Calculated properties

[PBEsol+DMFT] Hf8Ru2CoRh (I4/mmm): electronic heat capacity coefficient γ = 34.03 mJ/(mol K²)